First-principles data

Calculations on calcium titanate-type magnesium aluminum oxide with rigid-ion Morse (force field) yield a unit-cell volume (Z = 4) of 238.2 Å³.

Calculations on LuVMo$_2$ (P2/m) with DFT-r2SCAN yield a unit-cell volume (4 atoms) of 68.13 Å³.

Calculations on ordered RuGe$_{0.5}$Si$_{0.5}$ (Fm$\bar{3}$m) with SevenNet-l3i5 (machine-learned potential) yield a unit-cell volume of 213.0 Å³, a number of atoms in the cell of 16 and a volume per atom of 13.31 Å³.

With DFT-PBEsol, we obtain for scheelite cerium orthovanadate a unit-cell volume (Z = 4) of 298.4 Å³.

Calculations on RhLi$_7$ (Fm$\bar{3}$m) with DFT (LDA) yield a unit-cell volume of 462.0 Å³ and a number of atoms in the cell of 32.

With DFT-r2SCAN, we obtain for LaRh2B2 (I4/mmm) a unit-cell volume (10 atoms) of 153.5 Å³ and a volume per atom of 15.35 Å³.

With PET-OMat-S (machine-learned potential), we obtain for Ga$_3$B$_5$In$_4$P$_8$As$_4$ (C2) a unit-cell volume (48 atoms) of 909.8 Å³.

Calculations on AlSe (aluminium monoselenide) (Fm$\bar{3}$m) with DFT-r2SCAN yield a unit-cell volume (Z = 4) of 160.8 Å³.

Calculations on TiNb$_2$Te$_6$ (C2/m) with rev-vdW-DF2 yield a unit-cell volume of 473.6 Å³, a number of formula units Z of 2 and a volume per atom of 26.31 Å³.

Calculations on Li$_7$N$_2$Br (R3m) with r2SCAN+rVV10 yield a unit-cell volume (hexagonal axes) of 356.4 Å³ and a number of atoms in the cell of 30.

With optPBE-vdW, we obtain for HfTiPt$_9$In (I4/mmm) a unit-cell volume (48 atoms) of 783.8 Å³ and a volume per atom of 16.33 Å³.

Calculations on Fe2TlSb2 (I4cm) with DFT-PBE yield a unit-cell volume (Z = 4) of 423.4 Å³ and a volume per atom of 21.17 Å³.

With r2SCAN+rVV10, we obtain for Ra$_3$NCl$_3$ (C2/m) a unit-cell volume (28 atoms) of 973.6 Å³ and a volume per atom of 34.77 Å³.

Calculations on BaSe$_3$ (barium triselenide) (P$\bar{4}$2$_1$m) with DFT-r2SCAN yield a unit-cell volume (8 atoms) of 231.9 Å³ and a volume per atom of 28.99 Å³.

With DFT-r2SCAN, we obtain for RbPbI$_3$ (rubidium lead triiodide) (I4/mcm) a unit-cell volume of 960.3 Å³, a number of formula units Z of 4 and a volume per atom of 48.01 Å³.

With HSEsol, we obtain for AgMg$_{15}$Si$_{16}$O$_{48}$ (Cmm2) a unit-cell volume (160 atoms) of 1286 Å³ and a volume per atom of 8.040 Å³.